Computed values

According to RPBE, the (001) Ho₂Ni₂Al surface [Immm, orthorhombic] has an adsorption energy of whole N2 in RPBE of -0.28 eV.